| compound | symmetry | functional | remark | result |
|---|---|---|---|---|
| Mn4Pd8MgZnBi2 | C2/m, #12 | DFT (PBEsol) | another spin order may be lower | magnetic moment 17.31 μB/formula unit |
| FePS3 | C2/m, #12 | DFT (PBEsol) | - | M_tot per f.u. 0.00 μB |
| MnCo3Pt4 | Pmma, #51 | r2SCAN meta-GGA | - | total magnetic moment 11.09 μB per formula unit |
| CoAlCu2 | P4mm, #99 | RPBE | - | magnetic moment 0.18 μB per formula unit |
| Ca2Tl2N | P-3m1 | r²SCAN+rVV10 | - | magnetic moment per formula unit 0.00 μB |
| Ti3Mo | Fm-3m | r2SCAN meta-GGA | - | magnetic moment per formula unit 2.66 μB |
| Ti3RuSe6 | R-3, #148 | r2SCAN meta-GGA | - | total spin moment 0.82 μB/formula unit |
| La2MgSiO6 | R-3, #148 | r2SCAN meta-GGA | - | net moment per formula unit 0.00 μB |
| Co3ZnF8 | P2/m, #10 | WC | another spin order may be lower | total spin moment per formula unit 9.0 μB |
| SrCd3O4 | Cmmm, #65 | r²SCAN+rVV10 | - | magnetic moment 0.00 μB per formula unit |
| layered LiVO2 | R-3m, #166 | r²SCANh | - | magnetic moment per formula unit 0.00 μB |
| CdPdSeO6 | P-31c, #163 | r²SCAN+rVV10 | - | net moment 0.00 μB/formula unit |